DFT results

Formula & Space group & System & Method & Bulk modulus B [GPa] \\
\hline
tetragonal HfTaSi & P4/mbm & - & r2SCAN meta-GGA & 182 \\
KInGe3Si2 & Cmc21 & - & r2SCAN meta-GGA & 57 \\
cubic HfPd$_7$ & Fm$\bar{3}$m & at 3 GPa & r2SCAN meta-GGA & 206 \\
triclinic BaAsO$_3$ & P1 & - & r2SCAN meta-GGA & 27 \\
triclinic Mg$_2$ZnSi$_2$ & P$\bar{1}$ & - & r2SCAN meta-GGA & 68 \\
tetragonal MoPd$_6$Au & P4/mmm & - & r2SCAN meta-GGA & 194 \\
orthorhombic BaCaZnBi$_2$ & Cmc2$_1$ & - & r2SCAN+rVV10 & 37 \\
monoclinic V$_9$Nb$_2$ & C2/m & - & PET-OMAD-S (machine-learned potential) & 160 \\